Calculated properties

At the r2SCAN+rVV10 level, a Bi_Sb (q = 0) center (site 2 of 2) in trigonal Bi4Sb2SeTe8 in No. 156 (45-atom cell, chemical potentials of the pure elements) (remark: doubtful: it includes the strain energy of another functional's geometry) shows a defect formation energy of -0.36 eV.

At the DFT-HSE06 level, delta-Pd2Al3 shows a D(E) averaged from about 0.2 eV below to about 0.2 eV above EF of 0.196 states/eV per atom.